Calculated properties

1. MnFe6Ge6 (P6/mmm): DFT-r2SCAN volume of the unit cell 176.7 Å³, number of atoms in the cell 13, volume per atom 13.59 Å³
2. LiMnSnO4 (Imma, no. 74): r²SCAN+U volume of the unit cell (Z = 4) 323.4 Å³